Calculated properties

Q: What does r2SCAN+rVV10 give for beta-RhBi2?
A: The ΔE_hull is 20 meV/atom, the atomisation energy per atom is 3.85 eV/atom, the DOS(EF) is 0.18 per eV per atom, the γ_band is 1.26 mJ/(mol K²), the ρ is 11.34 g cm⁻³ and the heat of formation with spin-orbit effects included is -0.149 eV/atom.
When RhBi2 (α, P21/c) is measured, the density is 11.86 g/cm³ (pycnometric).

Task: estimate the PBEsol result for CuCoO2 delafossite.
Answer: lowest q = 0 optical phonon frequency ν_opt (minus sign if imaginary) 140.4 cm-1, αV/3 (300 K) 5.854 ppm/°C, in-plane (⊥ c) coefficient of linear thermal expansion at 300 K 8.062 ppm/°C, αc at 300 K 1.440 ppm/°C, Grüneisen constant γ at 300 K 1.104 and isobaric heat capacity at 300 K 72.40 J/(mol K)

Q: What does PBEsol+DMFT give for Li1 Mo1 O1 P1 [Pmma] ((100) plane strained biaxially by -1.2%)?
A: The γ is 13.200 mJ/(mol K²).

Q: What does PBEsol+DMFT give for Fe1 Sb2 Ta6 [P-62m]?
A: The γ is 12.834 mJ/(mol K²).

Q: What does r2SCAN+rVV10 give for C5H10N2O [Cc]?
A: The isochoric molar heat capacity at 50 K is 38 J/(mol K), the isochoric molar heat capacity at 100 K is 74 J/(mol K), the isochoric molar heat capacity at 200 K is 117 J/(mol K), the isochoric molar heat capacity at 298 K is 155 J/(mol K), the isochoric molar heat capacity at 600 K is 259 J/(mol K) and the isochoric molar heat capacity at 1000 K is 335 J/(mol K).

Task: estimate the PBEsol+DMFT result for Hf1 Mo2 Ti1 V3 [C2/m].
Answer: γ 29.708 mJ/(mol K²)

Q: What does r2SCAN give for amorphous Ca60Al40 (remark: a learned potential made the glass)?
A: The Fermi-level density of states is 0.63 per eV per atom and the bare electronic specific heat coefficient is 1.8 ×10⁻⁴ k_B/K per atom.

Q: What does PBEsol+DMFT give for O5 Ru2 [C2/m]?
A: The γ is 5.460 mJ/(mol K²).

Task: estimate the r2SCAN+rVV10 result for RbFe2Se3 [Cmcm].
Answer: isochoric molar heat capacity at 50 K 61.8 J/(mol K), isochoric molar heat capacity at 100 K 102.6 J/(mol K), isochoric molar heat capacity at 200 K 132.6 J/(mol K), isochoric molar heat capacity at 298 K 141.6 J/(mol K), isochoric molar heat capacity at 600 K 147.6 J/(mol K) and isochoric molar heat capacity at 1000 K 148.8 J/(mol K)

Q: What does PBEsol+DMFT give for Nb7 Rh6 [R-3m]?
A: The γ is 30.54 mJ/(mol K²).

Task: estimate the r2SCAN result for F10 K1 Y3 [Fm-3m].
Answer: isochoric molar heat capacity at 50 K 56 J/(mol K), isochoric molar heat capacity at 100 K 151 J/(mol K), isochoric molar heat capacity at 200 K 262 J/(mol K), isochoric molar heat capacity at 298 K 304 J/(mol K), isochoric molar heat capacity at 600 K 336 J/(mol K) and isochoric molar heat capacity at 1000 K 344 J/(mol K)

Q: What does r2SCAN give for Ga1 In1 Mg3 O6 [R3m]?
A: The S_vib at 50 K is 8 J/(mol K), the S_vib at 100 K is 35 J/(mol K), the S_vib at 200 K is 110 J/(mol K), the S_vib at 298 K is 183 J/(mol K), the S_vib at 600 K is 345 J/(mol K) and the S_vib at 1000 K is 478 J/(mol K).

Task: estimate the r2SCAN result for the Pd3Bi-based alloy with site fractions of 12/24 Au on the Pd sublattice and 4/8 Sb on the Bi sublattice (remark: it fails the test of stability).
Answer: volume change relative to the constituent elements -10.3 %, ΔfH -0.173 eV/atom and ΔE vs. competing phases 0.074 eV/atom

Q: What does PBEsol+DMFT give for S4 Te2 V1 Zr2 [Cm]?
A: The γ is 35.433 mJ/(mol K²).

Task: estimate the PBEsol+DMFT result for Ta3VW2 [P4/mmm].
Answer: γ 17.358 mJ/(mol K²)

Q: What does r2SCAN give for N3 Sc2 Y1 [Immm]?
A: The S_vib at 50 K is 2.4 J/(mol K), the S_vib at 100 K is 18.6 J/(mol K), the S_vib at 200 K is 65.4 J/(mol K), the S_vib at 298 K is 108.0 J/(mol K), the S_vib at 600 K is 199.8 J/(mol K) and the S_vib at 1000 K is 273.0 J/(mol K).

Task: estimate the r2SCAN result for Sr4IrZn3 [Pmm2].
Answer: ΔE_hull 27 meV/atom, atomisation energy per atom 2.59 eV/atom, DOS(EF) 0.62 per eV per atom, γ_band 11.68 mJ/(mol K²), ρ 5.19 g cm⁻³ and heat of formation with spin-orbit effects included -0.243 eV/atom

Q: What does r2SCAN give for Co1 Pd1 Rh6 [C2/m]?
A: The ΔE_hull is 53 meV/atom, the atomisation energy per atom is 5.14 eV/atom, the DOS(EF) is 1.15 per eV per atom, the γ_band is 21.60 mJ/(mol K²) and the ρ is 11.94 g cm⁻³.

Task: estimate the PBEsol+DMFT result for a (100)-oriented surface of Ni1 S2 [Pnnm] (18.1 Å thick layer).
Answer: γ 9.420 mJ/(mol K²)

Q: What does r2SCAN+rVV10 give for Ba1 Br3 [P21/m]?
A: The ΔE_hull is 38 meV/atom, the atomisation energy per atom is 3.55 eV/atom, the DOS(EF) is 0.11 per eV per atom, the γ_band is 1.04 mJ/(mol K²) and the ρ is 4.79 g cm⁻³.

Q: What does PBEsol+DMFT give for Ta2NbAsP2 [Amm2] (-3% uniaxial strain along [001])?
A: The γ is 2.256 mJ/(mol K²).

Q: What does r2SCAN give for Co2Ni5Pd4 [C2/m]?
A: The ΔE_hull is 48 meV/atom, the atomisation energy per atom is 4.44 eV/atom, the DOS(EF) is 0.90 per eV per atom, the γ_band is 23.3 mJ/(mol K²) and the ρ is 10.26 g cm⁻³.

Task: estimate the r2SCAN result for As1 Mg1 P1 Si1 [I212121].
Answer: αV/3 (300 K) 3.782 ppm/°C, Grüneisen constant γ at 300 K 0.506, isobaric heat capacity at 300 K 85.84 J/(mol K) and S_298.15 99.88 J/(mol K)

Task: estimate the r2SCAN result for Ca1 N1 Pd1 [P42/mmc].
Answer: ΔE_hull 54 meV/atom, atomisation energy per atom 4.28 eV/atom, DOS(EF) 0.41 per eV per atom, γ_band 2.91 mJ/(mol K²) and ρ 5.34 g cm⁻³

Q: What does r2SCAN give for Sr6PdAu [R-3]?
A: The ΔE_hull is 4 meV/atom, the atomisation energy per atom is 2.69 eV/atom, the DOS(EF) is 0.64 per eV per atom, the γ_band is 12.16 mJ/(mol K²), the ρ is 3.84 g cm⁻³ and the heat of formation with spin-orbit effects included is -0.401 eV/atom.

Q: What does r2SCAN give for Eu1 P1 S3 [P21/c]?
A: The S_vib at 50 K is 20.0 J/(mol K), the S_vib at 100 K is 54.0 J/(mol K), the S_vib at 200 K is 110.5 J/(mol K), the S_vib at 298 K is 151.0 J/(mol K), the S_vib at 600 K is 231.5 J/(mol K) and the S_vib at 1000 K is 293.5 J/(mol K).

Task: estimate the PBEsol+DMFT result for Mg3 Ni2 Rh1 [P4/mmm].
Answer: γ 6.552 mJ/(mol K²)

Task: estimate the r2SCAN result for Na1 Nb1 O3 [Pna21].
Answer: isochoric molar heat capacity at 50 K 15.0 J/(mol K), isochoric molar heat capacity at 100 K 45.0 J/(mol K), isochoric molar heat capacity at 200 K 81.5 J/(mol K), isochoric molar heat capacity at 298 K 99.0 J/(mol K), isochoric molar heat capacity at 600 K 116.5 J/(mol K) and isochoric molar heat capacity at 1000 K 121.5 J/(mol K)

Q: What does r2SCAN give for Fe2Ir [C2/m]?
A: The ΔE_hull is 62 meV/atom, the atomisation energy per atom is 5.60 eV/atom, the DOS(EF) is 0.50 per eV per atom, the γ_band is 3.54 mJ/(mol K²), the ρ is 12.93 g cm⁻³ and the heat of formation with spin-orbit effects included is -0.114 eV/atom.

Task: estimate the r2SCAN result for Ca1 Mg6 Y5 [Immm].
Answer: ΔE_hull 9 meV/atom, atomisation energy per atom 2.85 eV/atom, DOS(EF) 0.81 per eV per atom, γ_band 23.0 mJ/(mol K²) and ρ 3.08 g cm⁻³

Task: estimate the r2SCAN+rVV10 result for BaAgScTe3 [P21/m].
Answer: isochoric molar heat capacity at 50 K 78.0 J/(mol K), isochoric molar heat capacity at 100 K 121.8 J/(mol K), isochoric molar heat capacity at 200 K 141.6 J/(mol K), isochoric molar heat capacity at 298 K 145.8 J/(mol K), isochoric molar heat capacity at 600 K 148.8 J/(mol K) and isochoric molar heat capacity at 1000 K 149.4 J/(mol K)

Task: estimate the r2SCAN result for Au4 Pd4 Ta1 [I4/mmm].
Answer: ΔE_hull 4 meV/atom, atomisation energy per atom 4.49 eV/atom, DOS(EF) 0.31 per eV per atom, γ_band 6.66 mJ/(mol K²), ρ 15.87 g cm⁻³ and heat of formation with spin-orbit effects included -0.270 eV/atom